r2SCAN meta-GGA run on Heusler MnCo₂Sn, +3% uniaxial strain parallel to [110] finished: density of states N(E) averaged over approximately EF ± 0.2 eV = 0.477 states/eV per atom, mean magnitude of the group velocity on the Fermi surface = 4.550 10⁵ m/s, spin polarization near the Fermi level = 8.02 %, largest atomic spin magnetic moment = 3.490 Bohr magnetons, strain energy per atom = 8.563 meV/atom, uniaxial stress (+ tensile, − compressive) = 6.951 GPa [lab value: unstrained MnCo2Sn (L2_1, Fm-3m): ordered moment 4 μB (for Mn)]
r2SCAN meta-GGA run on RhGaO4 (space group I41md), (110) surface, 11.2 Å film finished: density of states N(E) averaged over approximately EF ± 0.2 eV = 0.557 states/eV per atom
revTPSS run on Zr3NbSi2C2 (space group P3m1) finished: density of states N(E) averaged over approximately EF ± 0.2 eV = 0.485 states/eV per atom
r2SCAN meta-GGA run on tetragonal TaNi₃, -2.4% biaxial strain parallel to (100) finished: density of states N(E) averaged over approximately EF ± 0.2 eV = 0.369 states/eV per atom, mean magnitude of the group velocity on the Fermi surface = 4.512 10⁵ m/s, strain energy per atom = 14.11 meV/atom, mean biaxial stress (tension positive) = -8.130 GPa
r2SCAN meta-GGA run on HfTiGe (001) surface (space group I4/mmm), 14.7 Å thick finished: density of states N(E) averaged over approximately EF ± 0.2 eV = 0.836 states/eV per atom
DFT-LDA run on MgAlIn₂ (space group I-4m2), +3% biaxial strain parallel to (001) finished: density of states N(E) averaged over approximately EF ± 0.2 eV = 0.391 states/eV per atom, mean magnitude of the group velocity on the Fermi surface = 12.31 10⁵ m/s, mean biaxial stress (tension positive) = 0.914 GPa
DFT (PBEsol) run on Cu₃BiS₄ (space group I-42m) finished: density of states N(E) averaged over approximately EF ± 0.2 eV = 0.617 states/eV per atom
vdW-DF3-opt2 run on LaVGeN (space group P4/nmm), on the lattice of LaNiGeN finished: density of states N(E) averaged over approximately EF ± 0.2 eV = 0.551 states/eV per atom
DFT (PBEsol) run on Ba2Mg2ScBi4 (space group C2/m) finished: density of states N(E) averaged over approximately EF ± 0.2 eV = 0.226 states/eV per atom, Voigt–Reuss–Hill shear modulus = 17.19 GPa, Hill-averaged Young's modulus = 44.55 GPa, VRH Poisson's ratio = 0.296, longitudinal wave velocity of the polycrystalline aggregate = 2.904 km s⁻¹, vt (polycrystal) = 1.563 km s⁻¹
DFT-LDA run on ScRhAu₂ (space group P4/mmm), +3% uniaxial strain parallel to [110] finished: density of states N(E) averaged over approximately EF ± 0.2 eV = 0.124 states/eV per atom, strain energy per atom = 5.704 meV/atom, uniaxial stress (+ tensile, − compressive) = 4.058 GPa
SOGGA run on MnCo (space group Pmma), pressurized to 4 GPa finished: density of states N(E) averaged over approximately EF ± 0.2 eV = 0.952 states/eV per atom, mean magnitude of the group velocity on the Fermi surface = 2.838 10⁵ m/s
WC run on KAc2OsSe6 (space group Fm-3m) finished: density of states N(E) averaged over approximately EF ± 0.2 eV = 1.013 states/eV per atom, spin polarization near the Fermi level = 5.94 %, largest atomic spin magnetic moment = 0.469 Bohr magnetons